First-principles data

Ta8W (I4/mmm) by r2SCAN+rVV10 -> middle principal plasma frequency normalised by the highest 0.77, solar absorption efficiency of a flat surface 33 %, daylight transmittance at a film thickness of 10 nm 37 %, plasmonic figure of merit −ε′/ε″ at 1064 nm 3.47, 1064 nm reflectivity 92 %, polarization contrast in reflectance at 1064 nm 1 points
ZrMoAl (Cmcm) by r2SCAN -> middle principal plasma frequency normalised by the highest 0.97, solar absorption efficiency of a flat surface 38 %, daylight transmittance at a film thickness of 10 nm 20 %, plasmonic figure of merit −ε′/ε″ at 633 nm 0.25, 633 nm reflectivity 62 %, polarization contrast in reflectance at 633 nm 8 points
InAsS (P2<sub>1</sub>/m, #11) by r2SCAN+rVV10 (remark: only rough, in a semimetal) -> middle principal plasma frequency normalised by the highest 0.52